Simulation summary

Calculations on Nd1 O1 P1 Zn1 in R-3m with r²SCAN shifted to the HSE06 gap (remark: 4f levels left out) yield a computed onset above band gap of 0.69 eV, an onset of direct absorption at 10 per μm of 3.25 eV, a direct absorption at 589 nm of 0.00 per μm and an efficiency of an ideal solar cell 0.5 μm thick by direct absorption of 7.9 %.